DFT results

With HSE06+BSE, we obtain for CsCoC4O4 (I-4) (-1.5% (001) biaxial strain) an E_opt (first bright exciton) of 2.993 eV and a refractive index at 589 nm including excitonic effects of 1.898.
Calculations on Li2PtH6 (lithium hexahydridoplatinate(IV)) (Fm-3m) (under uniaxial strain of -2% in the [110] direction) with HSE06+BSE yield an E_opt (first bright exciton) of 4.695 eV and a refractive index at 589 nm including excitonic effects of 2.270.
Calculations on hexagonal perovskite barium nickelate (+1% (11-20) biaxial strain) with HSE06+BSE yield an E_opt (first bright exciton) of 2.775 eV.
With HSE06+BSE, we obtain for RbNiO6I (P312) an E_opt (first bright exciton) of 2.659 eV and a strong optical absorption onset E_onset at 10 μm⁻¹ of 2.509 eV.
Experimentally, Na2PtC6N6 (phase not stated) has a refractive index of 1.568 (single crystal, middle principal value). Calculations on Na2PtC6N6 (P-31m) with HSE06+BSE yield an E_opt (first bright exciton) of 5.435 eV and a refractive index at 589 nm including excitonic effects of 1.700.
With HSE06+BSE, we obtain for SrB2PtO6 (R-3) (-2.4% (0001) biaxial strain) an E_opt (first bright exciton) of 3.795 eV.